DFT results

At the r²SCAN level, strontium peroxide (Cmcm) (+2% biaxial strain in the (001) plane) shows a strain energy per atom of 5.436 meV per atom and a mean biaxial stress (tension positive) of 2.355 GPa.

At the r2SCAN+U level, CaMnRuO6 (P312) (at 600 K) shows an ω at 50% κph accumulation of 75 cm-1 and an ω at 90% κph accumulation of 197 cm-1.

At the r2SCAN+rVV10 level, Pm-3m MgAu(110) on F-43m AgI(110) shows a shortest distance across the interface of 2.77 angstrom and an interfacial dipole of -0.50 eV.

At the r2SCAN+SOC level, RbNaMg2Sb2 (P4mm) shows a spin splitting of the valence band of 0.00 meV, a conduction-electron spin splitting of 0.00 meV and a spin-splitting coefficient αCB of 0.21 eV Å.

At the HSE level, 2H-cuprous aluminate (P63/mmc) (temperature: 300) shows a c-axis lattice thermal conductivity at 300 K from the Boltzmann transport equation with HSE06 of 81.03 W/(m K). In the lab, CuAlO2 (delafossite, R-3m) shows a thermal conductivity of 3.5 W/(m K) (298 K).

According to PBEsol+SOC, La3NiPt2In3 (P-62m) has a SC transition temperature (mu star = 0.10) of 2.7 K and a SC transition temperature (mu star = 0.16) of 1.1 K.

At the r2SCAN+rVV10 level, Ba4PdCu (P2/m) shows an absolute value of eQV_zz/h at the copper nucleus of 6.52 MHz and a highest NQR transition frequency for Cu of 3.39 MHz.

According to r2SCAN+rVV10 with HSE06 band edges, cubic TiN(100) on SiO2(001) (P41212) (remark: this method failed a lab check: a barrier's change between two metals on one substrate) has an n-type barrier height of 3.23 eV and a p-type barrier height of 4.32 eV.

According to r2SCAN+D4, beta-aluminium telluride has a computed direct gap Eg^dir of 2.25 eV. Experiment gives Al2Te3 (wurtzite, P63mc) an optical gap of 2.2 eV (300 K).

At the SevenNet-l3i5 (machine-learned potential) level, PdTl6 (P4/mmm) shows an elastic stiffness c44 of 3.98 GPa, a Voigt-Reuss-Hill Poisson ratio ν_VRH of 0.435, a polycrystalline longitudinal elastic wave velocity vl of 1.785 km/s, an aggregate shear-wave velocity VS of 0.607 km/s and a Debye temperature from elastic constants of 66.68 K.

At the r²SCAN level, RbAsBrF3 (P-1) shows a ΔEf of -2.22 eV atom⁻¹.

According to r²SCAN, Sc4NiB14 (P4/mnc) has a smallest boron–boron separation d_min of 1.60 angstrom, a minimum Ni–B interatomic distance of 2.08 angstrom and a minimum Sc–B interatomic distance of 2.57 angstrom.

At the r2SCAN+U level, Cs2Cu3TiF12 (P21/c) shows a ΔEf of -2.71 eV atom⁻¹.

According to r²SCAN, a LiTaAl2(001) slab (P4/mmm) has a work function φ of 3.04 eV.

According to r2SCAN+rVV10, C14H14CdN2O5S2 (C2/c) has an energy offset between the first and second valence bands of 0.00 eV.

According to r2SCAN-L, cubic spinel germanium(IV) nitride has a ΔEf of 0.01 eV atom⁻¹. When Ge3N4 (phase not stated) is measured, the formation enthalpy is -61.9 kJ/mol (298 K).